First-principles data

r²SCAN predicts that Pt2AlSi in P4mm has a reflectivity at 450 nm of 44 %, a reflectivity at 550 nm of 45 %, a reflectivity at 633 nm of 42 % and a reflectivity at 650 nm of 45 %.
r²SCAN gives H₃GaNF₃ in #39 (ε_biax = +1.5% in the (010) plane) (remark: doubtful) a hole effective mass (harmonic mean over directions) of 4.646 m_e.